r²SCAN gives a (010)-oriented orthorhombic Ag2GeSeS2 surface (space group Cmc2_1) (top layer Ag2Se, then Ge) a surface energy γ of 0.24 J/m2.
r²SCAN+rVV10 with HSE06 band edges predicts that a TiCoSb (110)/Ge (110) heterostructure, coincidence cell 3 has a valence band lineup (TiCoSb measured from Ge) of -0.621 eV and a conduction band lineup (TiCoSb measured from Ge) of 0.108 eV.
MS-PBEl predicts that hexagonal Ag3Nb4 (space group P6/mmm) has a cell volume per atom of 17.6 Å³ per atom.
r²SCAN predicts that Si at infinite dilution in tetragonal Co4LaCaB4 (space group P4/mmm) (remark: it replaces B; with a chemical potential of -0.79 eV for the replaced atom) has an E_sol relative to the pure solute element of -0.89 eV.